First-principles data

SrZr2N3 in P-3m1, No. 164, (01-11)-oriented surface by r²SCAN -> surface energy σ 1.4 J m-2
Ba6N3Br2Cl in P-3m1, No. 164 by r2SCAN+rVV10 -> in-plane electron effective mass m*_ab 0.54 m0, m_e*[001] 0.77 m0
HgMoO4 in C2/c, at 600 K by r²SCAN -> median mean free path (MFP) of heat-conducting phonons 7.9 nm, median velocity of the phonons responsible for heat conduction 2.0 km/s, median lifetime of the phonons responsible for heat conduction 4.2 ps
Rb3Li2TiF9 in P-3m1 by r²SCAN -> nearest-neighbour Li–F distance 1.84 angstrom, nearest-neighbour Ti–F distance 1.87 angstrom, nearest-neighbour Rb–F distance 2.86 angstrom
YCuAl11 in C2/m, No. 12 by r²SCAN -> imaginary dielectric function ε_2 (interband only) at 3 eV 12, imaginary dielectric function ε_2 (interband only) at 5 eV 3.7
Cs2NaSmCl6 in Fm-3m, No. 225, electrons in the conduction band by r2SCAN + spin-orbit coupling -> Seebeck coefficient at 900 K and a carrier concentration of 1e+18 cm⁻³ -779 μV K⁻¹, Seebeck coefficient at 900 K and a carrier concentration of 1e+19 cm⁻³ -581 μV K⁻¹, Seebeck coefficient at 900 K and a carrier concentration of 1e+20 cm⁻³ -383 μV K⁻¹, Seebeck coefficient at 900 K and a carrier concentration of 1e+21 cm⁻³ -190 μV K⁻¹
W in P6/mmm, No. 191 by HSE06 -> lowest q = 0 optical phonon frequency ν_opt (minus sign if imaginary) -271.8 cm-1
YTlSSe in P-6m2 by PBEsol -> lowest q = 0 optical phonon frequency ν_opt (minus sign if imaginary) 35.36 cm-1, average high-frequency dielectric constant 8.186, mean long-wavelength refractive index 2.861, signed birefringence (n_ε − n_ω) 0.142
Hf2Ir3Pt3 in Pmmm, No. 47 by r²SCAN -> density of states at the Fermi level 0.50 per eV per atom
CrMo3C2N2 in P-6m2 by PBEsol+DMFT -> maximum long-time d-shell magnetic moment in the paramagnetic phase 0.440 μ_B, instantaneous d-shell moment (maximum over sites) 1.963 μ_B, m*/m_band 1.299
Y5AgGa2 in I4/mcm by r²SCAN -> Ga 4p electron count per atom (filled states) 2.6, mean energy of the filled gallium 4p states measured from the Fermi level -1.79 eV
BaLaMnF7 in P21/c by r2SCAN+U (remark: the magnetic order is undecided) -> maximum magnetic moment on an individual atom 4.28 μ_B, magnetic polarization J 0.40 T, energetic preference for ferromagnetism over the lowest-lying alternative ordering 0.0 meV per magnetic atom
Ba3In2Al3 in P63/mmc, No. 194 by r²SCAN -> second-order elastic constant C11 67.6 GPa, second-order elastic constant C12 8.6 GPa, second-order elastic constant C13 26.6 GPa, second-order elastic constant C33 56.2 GPa, second-order elastic constant C44 19.7 GPa
Ca2PF in R-3m, No. 166 by r²SCAN -> calculated density 2.59 g/cm³, E_compound − E_competing phases 214 meV/atom, cohesive energy E_c 4.32 eV/atom
Ba3GeO in Pm-3m, temperature: 300, bands: hse06, doping: 20 by Boltzmann transport at a constant relaxation time (r2SCAN's bands fitted to HSE06's, with spin-orbit coupling) -> CRTA Seebeck coefficient α at an n-type carrier density of 10²⁰ cm⁻³ and 300 K -51 μV K⁻¹, conductivity effective mass at an electron concentration of 10²⁰ cm⁻³ and 300 K 0.28 m0, Fermi surface complexity factor at 300 K for an electron concentration of 10²⁰ cm⁻³ 1.6, thermopower at 300 K for hole doping of 10²⁰ cm⁻³ within the constant scattering time approximation 45 μV K⁻¹, hole m*_cond at p = 10²⁰ cm⁻³ and 300 K 0.19 m0, complexity factor (p-type, 10²⁰ carriers/cm³, 300 K) 2.2
amorphous Si2N2O, interstitial Li, mean over sites by r²SCAN (remark: the same calculation in HSE06 failed its lab check in oxides; a learned potential made the glass) -> transition level ε(0/+1) measured from the VBM 2.86 eV